DFT results

monoclinic hafnia (P21/c), barium substitutional on hafnium next to lithium in an interstitial position by DFT-HSE06 → binding energy (positive if they attract) (Fermi level at mid-gap) 0.72 eV